Simulation summary

HSEsol gives hexagonal HfTiAsB (space group P6$_{3}$mc, #186) a conventional cell volume (Z = 2) of 120.7 Å³ and a volume per atom of 15.08 Å³.

PET-MAD-S 1.6 (machine-learned potential) predicts that monoclinic zirconium titanium vanadium arsenide Zr$_{4}$Ti$_{3}$VAs$_{4}$ (space group C2/m, #12) has a unit cell volume (Z = 2) of 421.0 Å³ and a volume per atom of 17.54 Å³.

rVV10 predicts that monoclinic SnV$_{2}$S$_{2}$Se$_{4}$ (space group C2/m, #12) has a volume of the unit cell (18 atoms) of 389.8 Å³.

r²SCAN+U+rVV10 predicts that monoclinic silver chromium chloride Ag$_{3}$CrCl$_{7}$ (space group Cm, #8) has a cell volume V (22 atoms) of 526.0 Å³.

B3LYP gives tetragonal Tl$_{6}$SeI$_{4}$ (space group P4/mnc, #128) (remark: it relaxed far from the starting structure) a conventional cell volume (22 atoms) of 1047 Å³ and a volume per atom of 47.57 Å³.

PET-OMAD-S (machine-learned potential) gives hexagonal gallium selenide Ga$_{2}$Se$_{3}$ (space group P6$_{1}$22, #178) a unit cell volume of 737.7 Å³ and a number of atoms in the cell of 30.

DFT (PBEsol) predicts that rhombohedral CsRb$_{2}$K$_{2}$LiBi$_{2}$ (space group R$\bar{3}$m, #166) has a volume of the unit cell (hexagonal axes) of 991.4 Å³ and a number of formula units Z of 3.

DFT (PBEsol) gives Sr3RuO6 (space group R-3) a volume of the conventional unit cell (hexagonal axes) of 932.4 Å³ and a number of atoms in the cell of 60.

DFT (r2SCAN) gives tetragonal Ru-Co compound Ru$_{5}$Co (space group P4/mmm, #123) a volume of the conventional unit cell (6 atoms) of 79.03 Å³.

r²SCAN+rVV10 predicts that tetragonal sodium copper titanium selenide Na$_{2}$Cu$_{2}$TiSe$_{4}$ (space group P4$_{2}$/mcm, #132) has a conventional cell volume of 396.7 Å³ and a number of atoms in the cell of 18.

hybrid DFT (HSE06) gives rhombohedral Rh-Pd compound RhPd (space group R$\bar{3}$m, #166) a conventional cell volume (hexagonal axes) of 84.88 Å³ and a number of atoms in the cell of 6.

DFT (r2SCAN) predicts that cubic ordered In$_{0.75}$Ga$_{0.25}$ (space group Pm$\bar{3}$m, #221) has a volume of the unit cell of 96.80 Å³ and a number of atoms in the cell of 4.